Calculated properties

According to SevenNet-0 (machine-learned potential), tetragonal Cr₂C (dichromium carbide) (I4/mcm) has a unit cell volume (12 atoms) of 104.7 Å³.

According to r²SCAN, Ti3Ge2 (P4/mbm) has a unit cell volume (Z = 2) of 160.0 Å³.

According to MACE-MPA-0 (machine-learned potential), hexagonal Au₃Ga₆Sr₂ (P6̄2m) has a unit cell volume (11 atoms) of 243.2 Å³.

According to r2SCAN+rVV10, monoclinic Ag₄Te₄Tl (C2/m) has a unit cell volume of 497.7 Å³ and a number of formula units Z of 2.

According to r²SCAN, hexagonal B₄HgNbTi₂ (P6̄m2) has a unit cell volume (8 atoms) of 91.20 Å³ and a volume per atom of 11.40 Å³.

At the r²SCAN level, hexagonal B₂NiPt₂ (P6₃/mmc) shows a unit cell volume of 112.5 Å³ and a number of formula units Z of 2.

According to PET-OMat-S (machine-learned potential), rhombohedral Al₂AsSb (R3m) has a unit cell volume (hexagonal axes) of 321.7 Å³ and a number of formula units Z of 3.

According to r²SCAN, trigonal As₂Bi₂Hf₃Ti (P3m1) has a unit cell volume of 174.4 Å³ and a number of formula units Z of 1.

At the PBEsol level, cubic BMgNi₃ (Pm3̄m) shows a unit cell volume of 55.70 Å³ and a number of formula units Z of 1.

At the r2SCAN+D3(BJ)-ATM level, orthorhombic Al₂InP₂Sb (Imm2) shows a unit cell volume (Z = 2) of 294.7 Å³ and a volume per atom of 24.56 Å³.

According to r²SCAN, triclinic NbSn₁₆Y₇ (P1̄) has a unit cell volume (Z = 2) of 1230 Å³.

At the r2SCAN+rVV10 level, K2Ca2BiSb (P4mm) shows a unit cell volume of 235.0 Å³ and a number of formula units Z of 1.